Crystal  Space group  Method  net magnetisation M of the isolated layer [μB per formula unit]  Layer height h from lowest to highest nucleus [Å]  Repeat distance per layer in the bulk [Å]  Shortest distance between atoms in adjacent layers [Å]
Mn2NbS6  C2/m  r2SCAN+rVV10  5.35  2.97  5.90  3.51